First-principles data

| formula | functional | remark | result |
|---|---|---|---|
| Ag(111) in contact with MgF<sub>2</sub>(100) (rutile type) | r²SCAN+rVV10 | this method failed a lab check: a work of adhesion's change between two substrates | work of separation 0.33 J m⁻²; adhesion work (no more than twice the surface energy of the metal) 0.33 J m⁻²; wetting angle θ 137 degrees |
| CsCuO(110) [Cmcm] deposited on Bi<sub>2</sub>GeTe<sub>4</sub>(0001) [R-3m] | r²SCAN+rVV10 | - | work of separation 0.30 J m⁻²; shortest distance across the interface 3.82 Å |
| orthorhombic ScAlN2(100) [wurtzite (11-20)] with a rhombohedral RbLaS2(10-14) overlayer | r²SCAN+rVV10 | - | work of separation 0.86 J m⁻²; shortest distance across the interface 2.39 Å; interface dipole potential step ΔV 0.52 eV |
| I4/mcm Ta2Ni(101) on C2/m NbSb2(10-1) | r²SCAN+rVV10 | - | work of separation 2.84 J m⁻²; shortest distance across the interface 2.47 Å; Φ(Ta<sub>2</sub>Ni) − Φ(NbSb<sub>2</sub>) -0.386 eV |